First-principles data

orthorhombic Sr2Ga3Sn in Fmmm; r2SCAN; unit-cell volume (48 atoms) 1306 Å³